First-principles data

| crystal | space group | theory | volume of the conventional unit cell (16 atoms) [Å³] |
|---|---|---|---|
| tetragonal LiMoO<sub>2</sub> | I4<sub>1</sub>/amd | r2SCAN+U | 158.6 |